First-principles data

| Formula | Functional | Remark | Energy per unit area to separate the interface into unrelaxed slabs [J/m2] | Interlayer distance [Å] | WF of the contact [eV] | Vacuum level (VL) shift due to the added sheet [eV] |
|---|---|---|---|---|---|---|
| IrO2 (110)/single-layer WSe2 contact | r2SCAN+rVV10 | - | 0.478 | 2.33 | 6.13 | -0.854 |
| monolayer WSSe (S side down) on Ti(11-20) | r2SCAN+rVV10 | the sheet didn't stay whole | 3.50 | 1.69 | 3.33 | 0.770 |
| Nb2CS2/single-layer phosphorene contact | r2SCAN+rVV10 | - | 0.339 | 3.30 | 5.78 | -0.537 |
| Au (110)/single-layer PtSe2 contact | r2SCAN+rVV10 | - | 0.937 | 2.40 | 5.04 | -0.194 |